crystal; space group; case; method; remark; result
orthorhombic Sr2ScGaS5; Cmc2_1; missing Ga atom (v_Ga); r2SCAN with HSE06 band edges; -; "zero-phonon line (ZPL) for hole capture at q = 0 1.57 eV; relaxation energy for hole capture in charge state 0 1.38 eV; mean phonon energy ħω for hole capture at q = 0 13 meV; lower bound on the Huang–Rhys factor S for hole capture in charge state 0 102.1; classical barrier ΔE_b for non-radiative hole capture in the 0 charge state 0.01 eV"
monoclinic Cu2HgSiTe3Se; Cm; substitutional Cr impurity at the Cu site (Cr_Cu); r2SCAN+rVV10 with HSE06 band edges; further charges may be stable; "zero-phonon line (ZPL) for hole capture at q = 0 0.48 eV; relaxation energy for hole capture in charge state 0 0.07 eV; peak photon energy emitted if hole capture by the 0 charge state is radiative 0.41 eV; emission FWHM at 300 K for hole capture in charge state 0 0.14 eV"